Computed values

[r2SCAN+U] Cr4Co3LaO12 (space group Im-3), T/K = 300: cutoff frequency for 50% of the phonon heat transport in 100 nm grains = 106 cm^-1, cutoff frequency for 90% of the phonon heat transport in 100 nm grains = 293 cm^-1